DFT results

Formula	Space group	Case	Functional	Remark	Result
CuAg8	Immm	-	r²SCAN	-	mean Bader basin volume (Cu) 13.6 Å³; mean Bader basin volume (Ag) 17.1 Å³
tetragonal Cd3ZnTe4	#121	-	r2SCAN + spin-orbit coupling	-	undoped conductivity over relaxation time (600 K) 9.8e-05 ×10¹⁸ per Ω m s; undoped conductivity over relaxation time (900 K) 0.0057 ×10¹⁸ per Ω m s
orthorhombic As2SO6	#18	F incorporated on the O sublattice (F_O), site 4c at 0.09 0.24 0.87, in the growth that favours it most	r2SCAN+rVV10 with HSE06 band edges	further charges may be stable	formation energy with Fermi level in mid gap 1.58 eV
monoclinic Ta8Nb3	#12	-	r²SCAN	-	states at the Fermi level 1.25 per eV per atom
trigonal zinc fluorogermanate (ZnGeF6)	#163	at 300 K	r²SCAN	-	lattice thermal conductivity (a) 4.3 W/(m K); lattice thermal conductivity (b) 4.3 W/(m K); lattice thermal conductivity (c) 5.9 W/(m K)
tetragonal LiRuTeO6	#102	-	r2SCAN shifted to the HSE06 gap	-	calculated onset above band gap 0.29 eV; onset of direct absorption at 10 per μm 2.65 eV; direct absorption at 589 nm 1.0 per μm; efficiency of an ideal solar cell 0.5 μm thick by direct absorption 17.6 %
cubic Sc4RhGa12	#229	-	r²SCAN	-	mean Bader charge (Sc) 1.48 e; mean Bader charge (Rh) -1.05 e; mean Bader charge (Ga) -0.40 e
rhombohedral Tl6PuO12	#148	-	r²SCAN	-	mean Bader charge (Tl) 1.59 e; mean Bader charge (Pu) 2.73 e; mean Bader charge (O) -1.02 e
monoclinic Hg2MnCl6	#12	-	r2SCAN+U+rVV10 shifted to the HSE06 gap	-	refractive index at 589 nm (at 38° from c) 1.98; refractive index at 589 nm (along b) 2.04; refractive index at 589 nm (at 49° from a) 2.05
orthorhombic yttrium indate	-	-	r2SCAN+rVV10	-	bulk modulus 170 GPa
hexagonal CaPt6CuB2	#191	-	r²SCAN	-	field gradient Vzz (Ca) 0.95 ×10²¹ V/m²; field gradient's asymmetry (Ca) 0.00; quadrupole coupling size (Ca) 0.937 MHz; highest NQR line (Ca) 0.201 MHz; field gradient Vzz (Cu) 6.81 ×10²¹ V/m²; field gradient's asymmetry (Cu) 0.00
tetragonal Sr5B4TeO14	#128	-	r²SCAN	-	rms displacement along one axis at 298 K (Sr) 0.119 Å; rms displacement along one axis at 298 K (B) 0.083 Å; rms displacement along one axis at 298 K (Te) 0.076 Å; rms displacement along one axis at 298 K (O) 0.118 Å
hexagonal Ba4OF6	#186	-	r²SCAN	-	nearest neighbours (Ba–O) 2.40 Å; nearest neighbours (Ba–F) 2.65 Å
monoclinic BaLu6Ge7O24	#11	-	r²SCAN	without LO-TO splitting	highest zone-center phonon frequency 957 cm-1
monoclinic BiIn2GaS6	#11	missing S atom (v_S), site 2e at 0.01 0.25 0.78	HSE	further charges may be stable	transition level above valence band (+2/0) 1.50 eV; transition level below conduction band (+2/0) 1.22 eV; transition level above valence band (0/-2) 2.08 eV; transition level below conduction band (0/-2) 0.63 eV
tetragonal Ba3In2O5Se	#123	-	r²SCAN	-	elastic constant C13 47.16 GPa; elastic constant C33 93.27 GPa; elastic constant C44 31.36 GPa; Poisson's ratio (Hill average) 0.297; longitudinal speed of sound in a polycrystal 4.554 km/s; transverse speed of sound in a polycrystal 2.445 km/s
trigonal Ti10GaSb6	#162	-	r²SCAN	-	plasma frequency 2.03 eV; rms Fermi velocity 2.10 ×10⁵ m/s; resistivity times mean free path 28.7 ×10⁻¹⁶ Ω m²; lowest plasma frequency 1.59 eV; highest plasma frequency 2.71 eV; resistivity times mean free path along best axis 18.0 ×10⁻¹⁶ Ω m²
tetragonal YInSc2Te2	#99	-	HSE	-	volume 26.5 Å³/atom
Cs3BiTe3	P213	(110) surface	r2SCAN+rVV10	-	surface energy 0.23 J/m2
trigonal AlGeTe3	#162	-	strained cells' stresses (r2SCAN+rVV10)	-	longitudinal modulus, as AMSET was given it 51 GPa
BaNi3	R-3m	-3% biaxial strain in the (0001) plane	AM05	-	density of states within about 0.2 eV of the Fermi level 0.918 states/eV per atom; mean Fermi velocity 2.760 10⁵ m/s
orthorhombic Co2PtCu	#47	-	SOGGA	-	formation energy 0.04 eV/atom
tetragonal barium trisulfide (BaS3)	#113	conduction electrons	HSE06 + spin-orbit coupling	-	Seebeck coefficient at 600 K (doping 1e+18 per cm³) -596 μV/K; Seebeck coefficient at 600 K (doping 1e+19 per cm³) -399 μV/K; Seebeck coefficient at 600 K (doping 1e+20 per cm³) -211 μV/K; Seebeck coefficient at 600 K (doping 1e+21 per cm³) -84 μV/K
La3PdGa5O14	P321	electrons	HSE06 + spin-orbit coupling	The electrons are so heavy that they may hop rather than move in bands, which the calculation assumes	highest power factor over relaxation time (300 K) 9.9 ×10¹⁰ W/(m K² s); highest power factor over relaxation time (600 K) 12 ×10¹⁰ W/(m K² s); highest power factor over relaxation time (900 K) 13 ×10¹⁰ W/(m K² s)